Simulation summary

Cr2NiRh6 [Fmmm] by r2SCAN -> magnetisation 0.19 T, spin polarisation at Fermi level 36 %
YPdGa2Al4 [P4/mmm, #123], (001)-oriented surface, terminated by a half-occupied layer of Y over Ga by r2SCAN -> outer atoms move out from slab middle (Y) -0.53 Å
Ba6ZrSe5S3 [Fmm2, #42] by r2SCAN -> calculated band gap 2.37 eV
C14H12N2O5S [P21] by r²SCAN+rVV10 -> energy above hull 328 meV/atom, cohesive energy 4.99 eV/atom, density 1.63 g/cm³